Calculated properties

[r2SCAN] tetragonal BaMg₂Zr₂O₇ in No. 139: mean Bader atomic volume of barium = 22.9 Å^3, mean Bader atomic volume of magnesium = 4.8 Å^3, mean Bader atomic volume of zirconium = 9.8 Å^3, mean Bader atomic volume of oxygen = 14.6 Å^3
[r2SCAN] orthorhombic PdAu₈Sn₂ in No. 71: mean Bader atomic volume of palladium = 15.6 Å^3, mean Bader atomic volume of gold = 19.5 Å^3, mean Bader atomic volume of tin = 19.1 Å^3
[r2SCAN] Mg2Pd5Sb2 in P4/mmm: mean Bader atomic volume of magnesium = 7.0 Å^3, mean Bader atomic volume of palladium = 19.7 Å^3, mean Bader atomic volume of antimony = 27.5 Å^3
[r²SCAN+rVV10] monoclinic NaRhCl₄ in No. 15: mean Bader atomic volume of sodium = 9.2 Å^3, mean Bader atomic volume of rhodium = 13.2 Å^3, mean Bader atomic volume of chlorine = 29.1 Å^3
[r²SCAN+U+rVV10] TlAgFe2Cl8 in R-3: mean Bader atomic volume of thallium = 32.1 Å^3, mean Bader atomic volume of silver = 18.7 Å^3, mean Bader atomic volume of iron = 11.2 Å^3, mean Bader atomic volume of chlorine = 29.1 Å^3
[r²SCAN+rVV10] BaMnSe3 in P63/mmc: mean Bader atomic volume of barium = 27.1 Å^3, mean Bader atomic volume of manganese = 10.0 Å^3, mean Bader atomic volume of selenium = 29.3 Å^3
[r²SCAN+rVV10] Cs6AuH5 in C2/m: mean Bader atomic volume of cesium = 42.0 Å^3, mean Bader atomic volume of gold = 47.1 Å^3, mean Bader atomic volume of hydrogen = 20.9 Å^3
[r2SCAN] tetragonal Ni₄RhPt in No. 123: mean Bader atomic volume of nickel = 10.6 Å^3, mean Bader atomic volume of rhodium = 14.3 Å^3, mean Bader atomic volume of platinum = 15.7 Å^3
[r2SCAN] Ca2MgAu2Al3 in Cm: mean Bader atomic volume of calcium = 14.4 Å^3, mean Bader atomic volume of magnesium = 8.6 Å^3, mean Bader atomic volume of gold = 38.6 Å^3, mean Bader atomic volume of aluminum = 17.9 Å^3
[r2SCAN] Ti2NiGa2 in P4/mbm: mean Bader atomic volume of titanium = 11.4 Å^3, mean Bader atomic volume of nickel = 16.7 Å^3, mean Bader atomic volume of gallium = 17.4 Å^3
[r2SCAN] hexagonal Ga₂S₃ in No. 178: mean Bader atomic volume of gallium = 12.5 Å^3, mean Bader atomic volume of sulfur = 28.3 Å^3
[r²SCAN+rVV10] monoclinic C₁₁H₇ClFN₃O in No. 9: mean Bader atomic volume of carbon = 9.0 Å^3, mean Bader atomic volume of hydrogen = 5.6 Å^3, mean Bader atomic volume of oxygen = 18.6 Å^3, mean Bader atomic volume of nitrogen = 14.8 Å^3, mean Bader atomic volume of chlorine = 28.7 Å^3, mean Bader atomic volume of fluorine = 17.4 Å^3
[r²SCAN+rVV10] triclinic C₁₅H₁₀ClN₃O₅ in No. 2: mean Bader atomic volume of carbon = 9.4 Å^3, mean Bader atomic volume of hydrogen = 5.6 Å^3, mean Bader atomic volume of oxygen = 15.6 Å^3, mean Bader atomic volume of nitrogen = 11.6 Å^3, mean Bader atomic volume of chlorine = 28.5 Å^3
[r2SCAN] hexagonal Re₃Pd in No. 194: mean Bader atomic volume of rhenium = 14.5 Å^3, mean Bader atomic volume of palladium = 14.6 Å^3
[r2SCAN] tetragonal Ta₄Nb₃Mn in No. 123: mean Bader atomic volume of tantalum = 17.8 Å^3, mean Bader atomic volume of niobium = 16.8 Å^3, mean Bader atomic volume of manganese = 14.9 Å^3
[r²SCAN+U] trigonal K₃Ca₂VF₉ in No. 164: mean Bader atomic volume of potassium = 20.6 Å^3, mean Bader atomic volume of calcium = 11.0 Å^3, mean Bader atomic volume of vanadium = 10.1 Å^3, mean Bader atomic volume of fluorine = 16.4 Å^3
[r2SCAN] orthorhombic BaCa₂Zn in No. 71: mean Bader atomic volume of barium = 37.2 Å^3, mean Bader atomic volume of calcium = 29.1 Å^3, mean Bader atomic volume of zinc = 57.8 Å^3
[r²SCAN+rVV10] C6H6Cl2CuN4 in P-1: mean Bader atomic volume of copper = 11.2 Å^3, mean Bader atomic volume of carbon = 10.0 Å^3, mean Bader atomic volume of nitrogen = 12.2 Å^3, mean Bader atomic volume of hydrogen = 6.0 Å^3, mean Bader atomic volume of chlorine = 30.1 Å^3
[r²SCAN+rVV10] monoclinic KBiCuBr₅ in No. 15: mean Bader atomic volume of potassium = 23.1 Å^3, mean Bader atomic volume of bismuth = 22.5 Å^3, mean Bader atomic volume of copper = 15.8 Å^3, mean Bader atomic volume of bromine = 39.4 Å^3
[r2SCAN] orthorhombic Y₃Pd₃InAl₂ in No. 38: mean Bader atomic volume of yttrium = 15.7 Å^3, mean Bader atomic volume of palladium = 28.1 Å^3, mean Bader atomic volume of indium = 24.0 Å^3, mean Bader atomic volume of aluminum = 14.7 Å^3
[r2SCAN] monoclinic Ag₂Au₃Zn₈ in No. 12: mean Bader atomic volume of silver = 17.8 Å^3, mean Bader atomic volume of gold = 21.4 Å^3, mean Bader atomic volume of zinc = 13.5 Å^3
[r2SCAN] Sr2Al2O5 in Ima2: mean Bader atomic volume of strontium = 15.4 Å^3, mean Bader atomic volume of aluminum = 3.6 Å^3, mean Bader atomic volume of oxygen = 14.8 Å^3
[r²SCAN+rVV10] monoclinic Cu₂HgI₃Br in No. 8: mean Bader atomic volume of copper = 16.4 Å^3, mean Bader atomic volume of mercury = 27.5 Å^3, mean Bader atomic volume of iodine = 40.9 Å^3, mean Bader atomic volume of bromine = 34.7 Å^3
[r2SCAN] Sc8Co2Sn in C2/m: mean Bader atomic volume of scandium = 15.2 Å^3, mean Bader atomic volume of cobalt = 35.1 Å^3, mean Bader atomic volume of tin = 44.1 Å^3